DFT results

* ZrNF (zirconium nitride fluoride) (P2₁/c): phonons at Γ and the response to a field (r²SCAN) low-frequency dielectric constant used as input to AMSET 21.0, effective polar optical phonon energy ħω_po 72 meV
* γ-nickel orthosilicate: vdW-DF-cx bulk elastic modulus 217 GPa; vs observed: bulk modulus = 226 GPa (spinel, single crystal, 298 K, adiabatic)
* NaNiO₆I (P312), neutral interstitial nickel (Niᵢ), 27-atom simulation cell, with respect to the elemental phases: LDA (remark: doubtful: it includes the strain energy of another functional's geometry) defect formation enthalpy ΔHf -0.27 eV
* BaLa₂In₂S₇ (barium lanthanum indium sulfide) (Pbam): r2SCAN effective mass of holes in the a direction 0.38 m_e, mh* (∥ c) 1.5 m_e, m*h,b 2.2 m_e
* amorphous Si80Al20 oxynitride with 71% N: r2SCAN (remark: a learned potential made the glass) DC dielectric constant 8.463
* rhombohedral Al₂O₃(0001) with an Y₂C(0001) overlayer: r²SCAN+rVV10 (remark: this method failed a lab check: work of separation) work of separation (WoS) 1.64 J/m2
* Zr-Hg compound ZrHg (P4/mmm): r2SCAN absolute local spin moment on Zr including SOC 0.50 μB
* Tb₃NTe₃ (P2₁/c): r²SCAN+rVV10 ΔHf -1.80 eV/atom
* SrMgP₃O₂N₅ (P2₁/c), oxygen-on-nitrogen antisite (O_N), Wyckoff position 4e at (0.32, 0.02, 0.7): HSE06 (+/-) charge transition level above the VBM 3.26 eV, (+/-) charge transition level below the CBM 2.36 eV
* BaAlTaO₅ (barium aluminum tantalum oxide) (C2/c): r2SCAN energy above the convex hull 39 meV/atom, crystal binding energy relative to isolated atoms 6.74 eV/atom, mass density 6.26 g/cm^3, SOC-corrected formation energy -3.269 eV/atom
* In₃SiO₆ (R-3): r2SCAN shear modulus of elasticity 52 GPa, Young's modulus 142 GPa
* Li2MgCrRe2B6P12 (Cmc21): HSE06 calculated band gap 1.27 eV
* Na₂MgSn₂S₆ (sodium magnesium tin sulfide) (C2/m): r2SCAN Mg NQCC (absolute value) 2.53 MHz, max. NQR freq. (Mg) 0.740 MHz, Vzz(Sn) 3.40 ×10²¹ V/m², tin electric field gradient (EFG) asymmetry parameter 0.07
* Co₆AlGe (cobalt aluminum germanide) (P4/mmm): r2SCAN Ge 4p electron count per atom (filled states) 3.3, centroid of the occupied Ge 4p PDOS (EF = 0) -4.85 eV
* BaLaThCu₃Bi₄ (Cc): HSE06 calculated minimum direct energy gap 0.69 eV
* Sr₃BiO₆ (strontium bismuth oxide) (R-3), (11-20) surface, outermost layer O (out of SrO), subsurface O, 2 Sr, O, O, Sr, O, SrO and 2 O: r2SCAN WF 4.40 eV
* ReAl2 (P6222): r2SCAN ΔHf -0.33 eV/atom
* FeCoRhIr (Pmmm): r2SCAN elastic stiffness C44 139 GPa, elastic stiffness C55 161 GPa, elastic stiffness C66 165 GPa
* La₂OS₂ (Cmc2₁), T = 600 K: r2SCAN median speed of heat-carrying phonons along the highest-κ direction 2.1 km/s, τ_median of heat carriers along the axis of largest κ 2.8 ps
* Mg₃TeO₆ (magnesium orthotellurate) (R3), T = 300 K: r2SCAN phononic part of the thermal conductivity 11 W/(m K), isotopically pure κph 12 W/(m K), lattice thermal conductivity at a grain size of 100 nm 6.7 W/(m K), lattice component of thermal diffusivity 4.0 mm²/s, constant-volume heat capacity 2.82 MJ/(m³ K), heat-capacity-weighted anharmonic linewidth-to-frequency ratio in percent 1.1
* La-Au-Ga compound LaAu₁₁Ga (C2/m): r2SCAN Ga NQCC (absolute value) 38.4 MHz, max. NQR freq. (Ga) 19.2 MHz
* U-Ru-Ga compound U₂RuGa₈ (P4/mmm): r2SCAN unscreened plasma energy of the conduction electrons 3.23 eV, lowest of the three principal unscreened plasma energies 2.45 eV, lowest plasmon frequency 14.79 eV, total solar absorptance of an opaque surface 42 %, VLT (10 nm film) 20 %, width of the hyperbolic region 0.00 eV
* CdZn₃Te₄ (cadmium zinc telluride) (P-43m), constrained to the PbZn₃Te₄ lattice: HSE06 calculated band gap 1.51 eV
* Rb₂PtS₂ (rubidium platinum sulfide) (Immm), T = 600 K: r²SCAN+rVV10 κL,a 3.6 W/(m K), κL,b 0.98 W/(m K), κph ∥ c 1.0 W/(m K)